Calculated properties

1. Na2VO3 (C2/c, No. 15): r2SCAN meta-GGA ΔHf -2.3 eV atom⁻¹
2. Sr2TiO3F2 (P4/nmm, No. 129), holes: r2SCAN+SOC peak thermoelectric power factor per relaxation time at 300 K 7.6 ×10¹⁰ W/(m K² s), peak thermoelectric power factor per relaxation time at 600 K 15 ×10¹⁰ W/(m K² s), peak thermoelectric power factor per relaxation time at 900 K 21 ×10¹⁰ W/(m K² s)
3. Al5As4Sb (I-4, No. 82), +1.6% strain along [001], no Poisson relaxation: GFN1-xTB (tight binding) strain energy per atom 1.595 meV/atom, uniaxial stress (+ tensile, − compressive) 1.411 GPa
4. C22H15NOS (P-1): r2SCAN+rVV10 minimum carbon–hydrogen bond distance d_min 1.08 Å, minimum carbon–nitrogen bond distance d_min 1.31 Å, minimum carbon–oxygen bond distance d_min 1.35 Å, minimum C–C interatomic distance 1.37 Å, minimum carbon–sulfur bond distance d_min 1.72 Å
5. Sc3AsSe2 (Immm, No. 71): r2SCAN meta-GGA average imaginary part of the interband relative permittivity (800–2500 nm) 6.2
6. InGa4AlN6 (Pmm2, No. 25), temperature: 300, bands: hse06, carriers: holes, doping: 19: strained cells' stresses (r2SCAN) longitudinal modulus used as AMSET input 322 GPa
7. Fe14ZnAl (P4/mmm, No. 123): r2SCAN meta-GGA mean atoms-in-molecules (AIM) charge on Fe -0.09 e, mean atoms-in-molecules (AIM) charge on Zn -0.10 e, mean atoms-in-molecules (AIM) charge on Al 1.31 e
8. BiCo2GaO5 (Pca21, No. 29): HSE06+D3 largest local moment 2.47 μB, spontaneous magnetization 0.00 T, E(lowest non-FM order) − E(FM) -46 meV per magnetic atom
9. Pd2Al5 (C2/c, No. 15): r2SCAN meta-GGA C44 69.3 GPa, C55 65.4 GPa, C66 41.1 GPa, C15 9.0 GPa, C25 2.9 GPa, C35 8.1 GPa
10. MgCoFe4O8 (R3m, No. 160): r2SCAN+U site-resolved magnetic moment (Co) -2.42 μB
11. Sr3GaN3 (P63/m, No. 176), strontium antisite on the gallium site (Sr_{Ga}): r2SCAN with HSE06 band edges (+/0) CTL above the VBM 0.71 eV, (+/0) CTL below the CBM 0.71 eV, (0/−) CTL above the VBM 1.07 eV, (0/−) CTL below the CBM 0.35 eV
12. LaIrSn3 (I4mm, No. 107): r2SCAN meta-GGA ρλ figure of merit for c-axis transport 21.45 10⁻¹⁶ Ω m²